Computed values

At the HSE level, K2ZnGeS4 (C2/c) shows a total spin moment per formula unit of 0.00 μB.